r2SCAN run on Mn₂Fe₄Ge₂C (space group #69) finished: incompressibility = 139 GPa
r2SCAN run on Ti₃B₃N (space group #63) finished: incompressibility = 249 GPa
PET-OMAD-S (machine-learned potential) run on BeGa₂Te₃Se (space group #1) finished: incompressibility = 38 GPa
r2SCAN run on Ba-Ca-Pt compound BaCa₃Pt (space group #221) finished: incompressibility = 28 GPa
r2SCAN run on calcium pyrotantalate (space group #12) finished: incompressibility = 97 GPa
r2SCAN run on CaY₂BeO₅ (calcium yttrium beryllium oxide) (space group #33) finished: incompressibility = 162 GPa
PET-MAD-S 1.6 (machine-learned potential) run on CsKSeS (space group #156) finished: incompressibility = 16 GPa
SevenNet-0 (machine-learned potential) run on Ca4Pd3Zn (space group Pmm2) finished: incompressibility = 43 GPa
PBEsol run on Ti₁₀Ga₆C (titanium gallium carbide) (space group #162) finished: incompressibility = 133 GPa
r2SCAN run on Sc2MgB6 (space group P6/mmm) finished: incompressibility = 182 GPa
r²SCAN+rVV10 run on C₁₄H₁₁ClF₃N (space group #2) finished: incompressibility = 13 GPa
r2SCAN run on Zr54Os17 (space group Immm) finished: incompressibility = 135 GPa